DFT results

Rb2AuAgSe2 (C2/m); DFT (PBEsol); bulk elastic modulus 15 GPa
scandium niobate (ScNbO4) (C2/m, monoclinic); DFT (PBEsol); bulk elastic modulus 164 GPa
Mn2Fe3Pt2Ni3 (P4/mmm, tetragonal); r2SCAN meta-GGA (remark: doubtful); bulk elastic modulus 175 GPa
C15H15FN2OS (Cc, monoclinic); r²SCAN+rVV10; bulk elastic modulus 13 GPa
BiAuF8 (P21/m); r²SCAN+rVV10; bulk elastic modulus 39 GPa
Rh7Zn (Fm-3m, cubic); GFN1-xTB (tight binding); bulk elastic modulus 169 GPa
IrRu4Ag (P3m1, trigonal); r2SCAN meta-GGA; bulk elastic modulus 266 GPa
IrCoCu2Al6 (P3m1, trigonal); PET-OMat-S (machine-learned potential); bulk elastic modulus 125 GPa
InSb2Te4 (R-3m, rhombohedral); r²SCAN+rVV10; bulk elastic modulus 35 GPa
Sc6C2OS3 (C2/m); r2SCAN meta-GGA; bulk elastic modulus 134 GPa
NiPt4Cu3 (I4/mmm, tetragonal); r2SCAN meta-GGA; bulk elastic modulus 220 GPa
CdHg5S2Te4 (P3m1); SG4; bulk elastic modulus 44 GPa
NdScTe6 (Pmmn); r²SCAN+rVV10; bulk elastic modulus 45 GPa
HgZn6Te7 (R3m, rhombohedral); MACE-MPA-0 (machine-learned potential); bulk elastic modulus 44 GPa
NiPd2Pt (P4mm, tetragonal); r2SCAN meta-GGA; bulk elastic modulus 207 GPa
Y5PS5 (C2/m, monoclinic); r2SCAN meta-GGA; bulk elastic modulus 79 GPa
LaRuNAs (P4/nmm, tetragonal); PET-OMat-S (machine-learned potential); bulk elastic modulus 139 GPa
NiTh4N3 (Cmcm, orthorhombic); r2SCAN meta-GGA; bulk elastic modulus 149 GPa
Fe2CoPt2Ni (P4mm, tetragonal); DFT (PBEsol); bulk elastic modulus 231 GPa
CH3NH3AsO2·H2O (P2_1, monoclinic); r²SCAN+rVV10; bulk elastic modulus 23 GPa
LiCdTi2Al2Ga2 (Fmm2, orthorhombic); MACE-MPA-0 (machine-learned potential); bulk elastic modulus 91 GPa
Nb2Mo5 (C2/m, monoclinic); HSE06 hybrid DFT; bulk elastic modulus 259 GPa
LiGa6Si (R-3m, rhombohedral); r2SCAN meta-GGA; bulk elastic modulus 61 GPa
HoCuSi (P63/mmc); r2SCAN meta-GGA; bulk elastic modulus 104 GPa
Ca2Au3InAl4 (P-4m2); r2SCAN meta-GGA; bulk elastic modulus 82 GPa
NiZn5 (P-62m, hexagonal); r2SCAN meta-GGA; bulk elastic modulus 120 GPa
ScMg2TiCu4 (P4/mmm, tetragonal); r2SCAN meta-GGA; bulk elastic modulus 98 GPa
Ni3GaAlGe (P-6m2, hexagonal); DFT (PBEsol); bulk elastic modulus 153 GPa
TiTa3Nb2 (Cmmm, orthorhombic); DFT (PBEsol); bulk elastic modulus 181 GPa
TiCr2Co9 (R3m, rhombohedral); r2SCAN meta-GGA; bulk elastic modulus 170 GPa
HfTi3RhIr3GeSb3 (R3m); r2SCAN meta-GGA; bulk elastic modulus 165 GPa
Ta8Ru3Mg (P4/mmm); r2SCAN meta-GGA; bulk elastic modulus 194 GPa